1. Mg2HgZn2Se5 (R3m), +1% uniaxial strain along [11-20]: r²SCAN strain energy per atom 0.435 meV per atom, σ$_{uniaxial}$ (tensile > 0) 0.546 GPa
2. ordered In$_{0.25}$Al$_{0.75}$S (P6$_{3}$mc, hexagonal), +2% biaxial strain in the (0001) plane: r²SCAN+D3(BJ) strain energy per atom 7.311 meV per atom, avg. in-plane stress (+ = tension) 2.550 GPa
3. Si$_{7}$C (Pm, monoclinic), +2% biaxial strain in the (100) plane: Tersoff (force field) strain energy per atom 10.37 meV per atom, avg. in-plane stress (+ = tension) 4.758 GPa
4. Cs$_{4}$AuHCl$_{2}$ (P2/m, monoclinic), +1.5% uniaxial strain along [010]: PET-MAD-S 1.6 (machine-learned potential) strain energy per atom 0.368 meV per atom, σ$_{uniaxial}$ (tensile > 0) 0.190 GPa
5. Ag$_{2}$O$_{3}$ (silver(III) oxide) (Fdd2, orthorhombic), +2% biaxial strain in the (100) plane: MACE-MPA-0 (machine-learned potential) strain energy per atom 3.308 meV per atom, avg. in-plane stress (+ = tension) 1.915 GPa
6. Hf$_{2}$GeSiO$_{8}$ (I-4, tetragonal), +0.5% biaxial strain in the (001) plane: SevenNet-0 (machine-learned potential) strain energy per atom 0.719 meV per atom, avg. in-plane stress (+ = tension) 2.251 GPa
7. In$_{2}$GaTeSe$_{2}$ (P3m1, trigonal), -1.6% uniaxial strain along [11-20]: PET-OMAD-S+D3(BJ) (machine-learned potential) strain energy per atom 1.329 meV per atom, σ$_{uniaxial}$ (tensile > 0) -0.960 GPa
8. ZrSiC$_{2}$ (P3m1, trigonal), -1.5% biaxial strain in the (0001) plane: MACE-MPA-0 (machine-learned potential) strain energy per atom 3.884 meV per atom, avg. in-plane stress (+ = tension) -3.139 GPa
9. Zn3Al (C2/m), +1% biaxial strain in the (010) plane: HISS (remark: doubtful: the k-mesh, or the interpolation on it, may be too coarse) strain energy per atom 0.910 meV per atom, avg. in-plane stress (+ = tension) 0.477 GPa
10. Ti$_{8}$Mo$_{2}$NiPt intermetallic (I4/mmm, tetragonal), -1.5% biaxial strain in the (100) plane: PET-OMAD-S (machine-learned potential) strain energy per atom 4.227 meV per atom, avg. in-plane stress (+ = tension) -3.034 GPa
11. Ba5Ta4O15 (P-3m1), +2% biaxial strain in the (0001) plane: PET-OMAD-S+D3(BJ) (machine-learned potential) strain energy per atom 9.020 meV per atom, avg. in-plane stress (+ = tension) 5.071 GPa
12. plutonium germanide PuGe$_{2}$ (C2/c, monoclinic), +2.25% uniaxial strain along [001]: MACE-MPA-0 (machine-learned potential) strain energy per atom 1.256 meV per atom, σ$_{uniaxial}$ (tensile > 0) 0.716 GPa
13. InGa2P3 (I-4m2), +3% biaxial strain in the (001) plane, other dimensions held: PET-OMat-S (machine-learned potential) strain energy per atom 18.30 meV per atom, avg. in-plane stress (+ = tension) 4.051 GPa
14. BaTaNbO6 (Cm), +1.5% uniaxial strain along [001]: LDA strain energy per atom 1.485 meV per atom, σ$_{uniaxial}$ (tensile > 0) 2.033 GPa
15. Ca$_{2}$SnO$_{4}$ (calcium orthostannate) (Pbam, orthorhombic), +3% biaxial strain in the (100) plane, other dimensions held: r²SCAN (remark: doubtful: two programs disagree under PBEsol) strain energy per atom 20.75 meV per atom
16. ordered Cd$_{0.5}$Zn$_{0.5}$Se (P3m1, trigonal), -2.4% biaxial strain in the (0001) plane: PBEsol strain energy per atom 9.657 meV per atom, avg. in-plane stress (+ = tension) -2.469 GPa
17. MgPtNiIn intermetallic (F-43m, cubic), -1% uniaxial strain along [111]: PET-OMAD-S (machine-learned potential) strain energy per atom 0.945 meV per atom, σ$_{uniaxial}$ (tensile > 0) -1.993 GPa
18. CdZnS2 (R3m), +4.5% shear strain between [0001] and [11-20]: Stillinger-Weber (force field) strain energy per atom 4.367 meV per atom, shear stress τ 1.423 GPa
19. Ba3Sr3As2PBr3 (Cm), +3.6% biaxial strain in the (010) plane: PBEsol strain energy per atom 14.16 meV per atom, avg. in-plane stress (+ = tension) 1.750 GPa
20. Mg$_{2}$GeSe$_{4}$ (Fd-3m, cubic), +1.5% biaxial strain in the (001) plane, other dimensions held: PET-OMat-S (machine-learned potential) strain energy per atom 3.639 meV per atom, avg. in-plane stress (+ = tension) 1.560 GPa
21. Pb$_{4}$SnSe$_{3}$Te$_{2}$ (I4mm, tetragonal), +1% biaxial strain in the (001) plane: GFN1-xTB (tight binding) strain energy per atom 4.805 meV per atom, avg. in-plane stress (+ = tension) 2.810 GPa
22. copper aluminum tin selenide CuAlSnSe$_{4}$ (I-4, tetragonal), +1% biaxial strain in the (001) plane: LDA strain energy per atom 0.797 meV per atom, avg. in-plane stress (+ = tension) 0.567 GPa
23. HfZrTi$_{2}$Ni$_{4}$Ge$_{4}$ (Pm, monoclinic), +2.25% shear strain between [010] and [001]: r²SCAN strain energy per atom 2.281 meV per atom, shear stress τ 2.067 GPa
24. MoPtAl$_{2}$ intermetallic (P4/mmm, tetragonal), -1% biaxial strain in the (001) plane: PET-MAD-S 1.6 (machine-learned potential) strain energy per atom 2.618 meV per atom, avg. in-plane stress (+ = tension) -3.052 GPa
25. Ti2VTe4 (P-1), +0.8% biaxial strain in the (001) plane: CHGNet 0.3.0 (machine-learned potential) strain energy per atom 0.316 meV per atom, avg. in-plane stress (+ = tension) 0.275 GPa
26. SrTiO$_{3}$ (strontium titanate) (P2$_{1}$/m, monoclinic), +3% uniaxial strain along [001], other dimensions held: PBEsol strain energy per atom 4.320 meV per atom, σ$_{uniaxial}$ (tensile > 0) 2.834 GPa
27. Cs$_{6}$TeSO$_{8}$F$_{2}$ (F-43m, cubic), +3% biaxial strain in the (111) plane: PET-OMAD-S (machine-learned potential) strain energy per atom 4.377 meV per atom, avg. in-plane stress (+ = tension) 0.997 GPa
28. Al2O3 (R3m), +2.4% biaxial strain in the (10-10) plane: rigid-ion Morse (force field) strain energy per atom 8.669 meV per atom, avg. in-plane stress (+ = tension) 6.278 GPa
29. CoB (cobalt monoboride) (I4$_{1}$/amd, tetragonal), -0.5% biaxial strain in the (001) plane: PBEsol strain energy per atom 0.563 meV per atom, avg. in-plane stress (+ = tension) -2.563 GPa
30. PdSn$_{4}$ intermetallic (Ccce, orthorhombic), +2% uniaxial strain along [100]: PBEsol strain energy per atom 2.789 meV per atom, σ$_{uniaxial}$ (tensile > 0) 1.703 GPa
31. Al5C3N (P63mc), +3% biaxial strain in the (10-10) plane, other dimensions held: r²SCAN strain energy per atom 25.73 meV per atom, avg. in-plane stress (+ = tension) 11.41 GPa
32. CrC (chromium monocarbide) (Fm-3m, cubic), +0.8% biaxial strain in the (110) plane: LDA (remark: doubtful) strain energy per atom 1.875 meV per atom, avg. in-plane stress (+ = tension) 4.925 GPa